Computed values

Within r2SCAN meta-GGA, CoAuSn2 (space group P-3m1) is found to have a logarithmic volume derivative of the magnetic moment of 8.82.
HfZrS3Te (space group No. 156) was studied in RPA@r²SCAN (remark: doubtful: it includes the strain energy of another functional's geometry), where its formation enthalpy equals -1.6 eV per atom.
Fe2AlSi (space group No. 221) was studied in r2SCAN meta-GGA, where its stiffness matrix element C11 equals 388 GPa, its stiffness matrix element C12 equals 158 GPa and its stiffness matrix element C44 equals 161 GPa.
Within r2SCAN meta-GGA, a neutral F interstitial in Hg2Zn2Se3Te (space group P-4m2) (32-atom cell) is found to have a max. displacement of host atoms of 0.402 angstrom.
Within r2SCAN meta-GGA, Sc2HfZn3 (space group P4/mmm) is found to have an ε″ (interband, 0.5 eV) of 35, an ε″ (interband, 0.75 eV) of 14, an ε″ (interband, 1 eV) of 15, an ε″ (interband, 1.25 eV) of 20, an ε″ (interband, 1.5 eV) of 25 and an ε″ (interband, 2 eV) of 21.
GaSiIO6 (space group P312) was studied in DFT (PBEsol), where its reciprocal of the direction-averaged inverse hole effective mass equals 0.879 m0, its arithmetic mean of the Voigt and Reuss shear moduli equals 90.07 GPa, its E_VRH equals 237.6 GPa, its single-crystal elastic constant C11 equals 337.2 GPa and its single-crystal elastic constant C12 equals 193.9 GPa.
Within r²SCAN and r²SCAN+rVV10, Sr2CaAsN (space group No. 123) is found to have a frequency of the highest polar LO mode of 424 cm-1.
Within r²SCAN+rVV10 shifted to the HSE06 gap, C6H18N4O6 (space group No. 14) is found to have a real part of the refractive index for E ∥ b at 589 nm of 1.54, a principal refractive index at 589 nm (axis nearly normal to the ab plane) of 1.59 and a real part of the refractive index at 589 nm with the electric field 8° off the a axis of 1.64.
In31CrTe16S32 (space group No. 8) was studied in r²SCAN+rVV10, where its crystallographic density Dx equals 4.52 g/cm^3, its ΔE vs. competing phases equals 55 meV/atom and its crystal binding energy relative to isolated atoms equals 3.41 eV per atom.
Within r²SCAN+rVV10, a NaF(100)/CaMg2Sb2(0001) stack is found to have an ideal work of separation (W_sep) of 0.450 J/m^2, a shortest interatomic distance across the interface of 2.03 angstrom and a dipole potential step across the interface of -2.05 eV.
a-P9Te40Se51 (at.%) was studied in r²SCAN+rVV10 (remark: a learned potential made the glass), where its mass density ρm equals 4.85 g/cm^3.
Zr2ZnN (space group P63/mmc) was studied in DFT-LDA, where its density of states N(E) averaged over approximately EF ± 0.4 eV equals 0.550 states/eV per atom.
Within r2SCAN meta-GGA, InCoCu2Sn8 (space group No. 139) is found to have a mean atomic volume of 23 Å³ per atom.
WPt8Zn2 (space group No. 12) was studied in r2SCAN meta-GGA, where its computed band gap equals 0.0 eV.
Sr12As6N (space group R-3) was studied in r²SCAN+rVV10, where its vF,rms equals 1.23 ×10⁵ m/s and its plasma frequency along the direction where it is highest equals 0.24 eV.
Within r2SCAN meta-GGA, In8Bi (space group No. 139) is found to have a principal component of the electric field gradient at the bismuth site of 20.1 ×10²¹ V/m², an EFG asymmetry (Bi) of 0.00, a magnitude of the Bi quadrupole coupling constant of 206 MHz and a Bi NQR frequency ν_NQR (highest line) of 34.3 MHz.